When LiNbOsPb (F-43m) is calculated with MS2, the volume of the conventional unit cell (Z = 4) is 259.0 Å³. We ran r²SCAN+rVV10 on MgBe2Se3 (Cc) and found that its unit cell volume (Z = 4) is 474.0 Å³.